Calculated properties

Calculations on Hg3SbI3 in Pm with r²SCAN+rVV10 yield a V/N of 37.4 Å3/atom.
Calculations on a Cr substitutional on Al (Cr_Al) in brownmillerite-type dicalcium aluminate (4a site (0, 0, 0.49), most favorable growth conditions for the defect) with r²SCAN with HSE06 band edges (remark: further charges may be stable) yield a formation energy in the +2 charge state with the Fermi level at the valence band maximum of -1.70 eV, a formation energy in the +1 charge state with the Fermi level at the valence band maximum of -1.40 eV and a formation energy in the -1 charge state with the Fermi level at the valence band maximum of 4.58 eV.
With an optimally tuned hybrid (PBE-based), we obtain for orthorhombic ordered Zr₀.₇₅Ti₀.₂₅O₂ in Fmm2, #42 a tuned percentage of short-range HF exchange of 24.2 % and a spatial spread of the Wannier orbital on which the hybrid functional is tuned of 1.09 Å².
With GFN1-xTB (tight binding), we obtain for rhombohedral Ga₆NP₄As in R3, #146 a bulk modulus B of 68 GPa.
With r²SCAN, we obtain for tetragonal Ba₂MoO₅ in P4mm, #99 a bulk modulus B of 49 GPa.
With HSE06+D3(BJ), we obtain for monoclinic C₁₆H₁₀ZnN₄S₄ in C2, #5 a calculated electronic band gap of 3.55 eV.
Calculations on tetragonal Sc₃TiIn₄ in P4/mmm, #123 with r²SCAN yield a real part ε_1 of the complex permittivity for 633 nm light of 3.7 and an Im(ε) at 633 nm of 17.
With r²SCAN, we obtain for tetragonal ZrPd₅P in P4/mmm, #123 a ΔE_f of -0.72 eV/atom.
Calculations on orthorhombic Mn₂Ir in Pnma, #62 with r²SCAN yield a Fermi-level DOS projected onto Mn 3d orbitals (per eV per Mn atom) of 0.46 and a Fermi-level DOS projected onto Ir 5d orbitals (per eV per Ir atom) of 0.55.
With r²SCAN, we obtain for orthorhombic MgCdNp₂O₈ in Cmmm, #65 a shortest Np–O distance of 1.92 Å, a shortest Mg–O distance of 2.12 Å and a shortest Cd–O distance of 2.18 Å.
Calculations on tetragonal Ti₂Mn₂CoIrGe₂ in P4̄m2, #115 with r²SCAN yield a ΔE_f of -0.40 eV/atom.
Calculations on tetragonal Sr₂MnCrCmO₇ in I4mm, #107 with r²SCAN+U yield a Mn magnetic moment of 2.86 μ_B, a Cr magnetic moment of -2.15 μ_B and a Cm local moment m_Cm of 6.64 μ_B.
With r²SCAN + spin-orbit coupling, we obtain for PbFCl-type barium fluoroiodide a magnitude of the valence-band spin splitting of 0.00 meV, a k-linear spin-splitting coefficient of the valence band of 0.00 eV Å, a conduction band spin-splitting energy of 0.00 meV and a conduction band spin splitting parameter α_c of 0.00 eV Å.
With r²SCAN, we obtain for cubic Nb₆CoGa in Pm3̄, #200 a main component V_zz of the EFG tensor at Nb of 13.7 ×10²¹ V/m², an EFG asymmetry (Nb) of 0.41, a magnitude of C_Q(Nb) of 106 MHz, a highest Nb NQR frequency of 17.4 MHz, a main component V_zz of the EFG tensor at Co of 0.67 ×10²¹ V/m² and an EFG asymmetry (Co) of 0.64.
With r²SCAN, we obtain for a neutral missing Cd atom (v_Cd) (next to 4 S) in trigonal MgCd₂S₂Te in P3m1, #156 (24-atom host supercell) a mean outward relaxation of the nearest neighbours around the defect of -0.021 Å and a maximum displacement of a host atom from its unrelaxed position of 0.193 Å.
With r²SCAN, we obtain for monoclinic Ba₂Sr₅Au₄ in C2/m, #12 a density of states at the Fermi energy including spin-orbit interaction of 0.60 per eV per atom.
With r²SCAN+rVV10 with HSE06 band edges, we obtain for a missing S atom (v_S) in 2H-tungsten disulfide in P6₃/mmc, #194 (at the defect's most favorable μ limit) a formation energy in the 0 charge state with the Fermi level at the valence band maximum of 1.87 eV, a formation energy in the -1 charge state with the Fermi level at the valence band maximum of 3.03 eV and a formation energy in the -2 charge state with the Fermi level at the valence band maximum of 4.80 eV.
With r²SCAN, we obtain for trigonal BaYPt₂Zn₂ in P3̄m1, #164 an interband imaginary permittivity ε″ at 3 eV of 9.0 and an interband imaginary permittivity ε″ at 5 eV of 4.4.
Calculations on tetragonal VMoTaO₆ in P4̄2₁m, #113 with GGA-PBEsol yield a mean density of states in a window of roughly ±0.4 eV centred on E_F of 0.328 states/eV per atom, a Hill-averaged shear modulus G_H of 114.7 GPa, an E_VRH of 300.1 GPa, a C11 of 346.0 GPa, a C12 of 254.9 GPa and a C13 of 183.0 GPa.
With r²SCAN, we obtain for tetragonal ordered Mg₂In₂.₅Al₀.₅ in P4/mmm, #123 a width of the photon-energy range with hyperbolic dispersion of 0.00 eV and a mean interband ε″ (800–2500 nm) of 39.
With WC, we obtain for hexagonal SrPdO₃ in P6₃/mmc, #194 a calculated electronic band gap of 1.35 eV.
Calculations on a rhombohedral B(011̄2)/rhombohedral Bi₂Se₃(0001) junction with r²SCAN+rVV10 yield an ideal work of separation of 2.19 J m⁻², a minimum atom–atom distance between film and substrate of 2.04 Å and an interface dipole Δ of 0.23 eV.
With r²SCAN+rVV10, we obtain for cubic BaSrBi in F4̄3m, #216 a mean interband ε″ (800–2500 nm) of 2.1.
Calculations on BaMg2Al2 in I4/mmm with r²SCAN yield an average Ba Bader charge of 1.17 e, an average Mg Bader charge of 1.27 e and an average Al Bader charge of -1.85 e.